First-principles data

Mg2FePt5 in Pbam by r²SCAN => bulk modulus B 187 GPa